DFT results

Compound	Space group	Method	Remark	Result
L12 UAl<sub>3</sub>	-	TM	not the ground state	volume of the conventional unit cell (Z = 1) 75.83 Å³
trigonal CuCoCr<sub>3</sub>Te<sub>6</sub>	P312	DFT (r2SCAN)	-	volume of the conventional unit cell 251.8 Å³; number of atoms in the cell 11
Ga3AlAs3Bi	Amm2	PET-OMAD-S+D3(BJ) (machine-learned potential)	-	volume of the conventional unit cell 383.5 Å³; number of formula units Z 2; volume per atom 23.97 Å³
cubic SrPdSi	P2<sub>1</sub>3	PET-OMat-S (machine-learned potential)	-	volume of the conventional unit cell 285.4 Å³; number of formula units Z 4; volume per atom 23.78 Å³
monoclinic TiW	P2<sub>1</sub>/m	EAM (force field)	-	volume of the conventional unit cell (4 atoms) 67.71 Å³
tetragonal Li<sub>4</sub>BN<sub>2</sub>Cl	P4/mmm	PET-OMAD-S (machine-learned potential)	-	volume of the conventional unit cell 134.2 Å³; number of atoms in the cell 8
trigonal Sn<sub>2</sub>SbAs<sub>3</sub>	P-3m1	r²SCAN+rVV10	-	volume of the conventional unit cell 142.0 Å³; number of atoms in the cell 6; volume per atom 23.66 Å³
hexagonal HfPdNiAl	P-6m2	DFT (PBEsol)	-	volume of the conventional unit cell (Z = 2) 122.4 Å³; volume per atom 15.30 Å³